Task: estimate the r2SCAN+rVV10 result for a PtCoO2(0001)/cobalt(II,III) oxide (111) junction.
Answer: closest atomic contact across the interface 2.08 angstrom

Task: estimate the r2SCAN+U result for PbFeMo2O8 (C2/m).
Answer: calculated bandgap 1.73 eV

Q: What does DFT-r2SCAN give for Ca2Mg2Al15 (R-3m)?
A: The reflectivity for light of wavelength 450 nm is 81 %, the reflectivity for light of wavelength 550 nm is 80 %, the reflectivity for light of wavelength 633 nm is 79 % and the reflectivity for light of wavelength 650 nm is 78 %.

Task: estimate the HSE06+SOC result for MgHgSe2 (P3m1).
Answer: undoped thermopower S at 600 K with relaxation time inversely proportional to the DOS -867 uV/K and undoped thermopower S at 900 K with relaxation time inversely proportional to the DOS -576 uV/K

Q: What does DFT-HSE06 give for AgCu (R-3m)?
A: The wavenumber of the lowest-lying optical phonon at the Brillouin zone centre (negative if imaginary) is 96.51 cm-1.

Task: estimate the DFT-r2SCAN result for cadmium pyroantimonate (Cd2Sb2O7) (Fd-3m).
Answer: minimum antimony–oxygen bond distance d_min 1.97 angstrom and minimum cadmium–oxygen bond distance d_min 2.23 angstrom

Task: estimate the DFT-HSE06 result for AgTiTe3 (P21/m).
Answer: calculated bandgap 0.00 eV

Task: estimate the r2SCAN with HSE06 band edges result for Cu_{Cd} in stannite CCdTS (in the growth that favours it most).
Answer: charge-state 0 formation energy (E_F at the VB maximum) 0.73 eV and charge-state -1 formation energy (E_F at the VB maximum) 0.84 eV

Task: estimate the r2SCAN with HSE06 band edges result for Mg_{Ga} in strontium gallate (SrGa2O4) (P21) (site 2a at 0.29 0.33 0.81, in the growth that favours it most).
Answer: charge-state +2 formation energy (E_F at the VB maximum) 1.82 eV, charge-state 0 formation energy (E_F at the VB maximum) 2.23 eV and charge-state -1 formation energy (E_F at the VB maximum) 3.62 eV

Task: estimate the r2SCAN with HSE06 band edges result for Bi_{Lu} in LuBiO3 (C2/c) (site 4c at 0.25 0.25 0, in the growth that favours it most) (remark: further charges may be stable).
Answer: charge-state +2 formation energy (E_F at the VB maximum) -2.90 eV, charge-state +1 formation energy (E_F at the VB maximum) -1.04 eV and charge-state 0 formation energy (E_F at the VB maximum) 0.54 eV

Q: What does DFT-r2SCAN give for Ni2RhB (Cmcm)?
A: The reflectivity for light of wavelength 450 nm is 56 %, the reflectivity for light of wavelength 550 nm is 63 %, the reflectivity for light of wavelength 633 nm is 67 % and the reflectivity for light of wavelength 650 nm is 67 %.

Q: What does DFT-r2SCAN give for an anti-CdI2-type dititanium oxide(01-11) slab (P-3m1) (top layer Ti, then O)?
A: The scalar surface stress ½ Tr f (positive if tensile) is 2.6 N/m.

Task: estimate the DFT-r2SCAN result for Sr2Mg5Ag4 (Immm).
Answer: mean net atomic charge of Sr from Bader analysis 1.29 e, mean net atomic charge of Mg from Bader analysis 0.94 e and mean net atomic charge of Ag from Bader analysis -1.82 e

Q: What does r2SCAN+U give for potassium metatitanate (K2TiO3) (Cmcm)?
A: The mass per unit volume is 3.03 g/cm^3 and the formation energy ΔE_cp relative to the most competing phases is -51 meV per atom.
In the lab, it shows a density of 3.1 g/cm³ (orthorhombic, 298 K).

Task: estimate the r2SCAN with HSE06 band edges result for Cl_{O} in Ag2Zr(SeO3)2F2 (Cmce) (site 8f at 0 0.24 0.92).
Answer: donor level (+/0) above E_v 1.36 eV, donor level (+/0) below E_c 2.39 eV, acceptor level (0/-) above E_v 2.11 eV and acceptor level (0/-) below E_c 1.65 eV

Task: estimate the DFT-r2SCAN result for Sr2FeCrAsO3 (P4/nmm) (at 300 K).
Answer: phonon frequency below which 50% of the heat is carried 60 cm-1 and phonon frequency below which 90% of the heat is carried 215 cm-1